Calculated properties

CuBa2Si2O7 (No. 113) by DFT-r2SCAN => magnetic moment 0.00 μB/formula unit
AlTeI (No. 62) by r²SCAN+rVV10 => magnetic moment 0.00 μB/formula unit
CaBa2I6 (No. 225) by r²SCAN+rVV10 => magnetic moment 0.00 μB/formula unit
Rh2FeSn (I4/mmm) by vdW-DF-cx => magnetic moment 3.8 μB/formula unit
SbS2ClF6 (No. 1) by rev-vdW-DF2 => magnetic moment 0.00 μB/formula unit
CuSc6P2 (No. 189) by optB88-vdW => magnetic moment 0.00 μB/formula unit
MoV3O8 (P2/m) by DFT (LDA) (remark: another spin order may be lower) => magnetic moment 2.68 μB/formula unit
Mg6GdSr5O11N (No. 2) by DFT-r2SCAN (remark: the magnetic order is undecided) => magnetic moment 7.00 μB/formula unit